DFT results

formula & space group & experiment & method & result \\
\hline
Hg$_5$S$_4$Se & P3m1 & - & r²SCAN+rVV10 & energy above hull (E$_{hull}$) 45 meV atom⁻¹; cohesive energy E$_c$ 2.07 eV/atom; DOS(E$_F$) 0.009 per eV per atom; band value of the electronic specific heat coefficient 0.2 mJ/(mol K²); D$_{calc}$ 7.65 g/cc; E$_{form}$ (SOC) -0.211 eV/atom \\
ZrTi2In & P4/mmm & - & r2SCAN & energy above hull (E$_{hull}$) 14 meV atom⁻¹; cohesive energy E$_c$ 4.58 eV/atom; DOS(E$_F$) 0.70 per eV per atom; band value of the electronic specific heat coefficient 6.64 mJ/(mol K²); D$_{calc}$ 6.32 g/cc \\
As$_2$ScZr$_2$ & P4/mbm & - & r2SCAN & energy above hull (E$_{hull}$) 78 meV atom⁻¹; cohesive energy E$_c$ 5.42 eV/atom; DOS(E$_F$) 0.42 per eV per atom; band value of the electronic specific heat coefficient 5.00 mJ/(mol K²); D$_{calc}$ 6.44 g/cc \\
Y5Ge3 & P63/mcm & density = 5.4 g/cm³ (hexagonal) & r2SCAN & energy above hull (E$_{hull}$) 0.0 meV atom⁻¹; cohesive energy E$_c$ 4.96 eV/atom; DOS(E$_F$) 0.49 per eV per atom; band value of the electronic specific heat coefficient 9.36 mJ/(mol K²); D$_{calc}$ 5.46 g/cc \\
La$_4$S$_2$SbSn & P2/m & - & r²SCAN+rVV10 & energy above hull (E$_{hull}$) 57 meV atom⁻¹; cohesive energy E$_c$ 5.46 eV/atom; DOS(E$_F$) 0.34 per eV per atom; band value of the electronic specific heat coefficient 6.40 mJ/(mol K²); D$_{calc}$ 5.92 g/cc; E$_{form}$ (SOC) -1.795 eV/atom \\
Er4PdGa12 & Im-3m & - & r2SCAN & energy above hull (E$_{hull}$) 0.0 meV atom⁻¹; DOS(E$_F$) 0.17 per eV per atom; band value of the electronic specific heat coefficient 7.0 mJ/(mol K²); D$_{calc}$ 8.68 g/cc \\
Pt6ZnSn & P4/mmm & - & r2SCAN & energy above hull (E$_{hull}$) 3 meV atom⁻¹; cohesive energy E$_c$ 5.23 eV/atom; DOS(E$_F$) 0.74 per eV per atom; band value of the electronic specific heat coefficient 14.00 mJ/(mol K²); D$_{calc}$ 18.1 g/cc; E$_{form}$ (SOC) -0.352 eV/atom \\
AgInLaZn & F$\bar{4}$3m & - & r2SCAN & energy above hull (E$_{hull}$) 49 meV atom⁻¹; cohesive energy E$_c$ 3.08 eV/atom; DOS(E$_F$) 0.40 per eV per atom; band value of the electronic specific heat coefficient 3.80 mJ/(mol K²); D$_{calc}$ 7.83 g/cc \\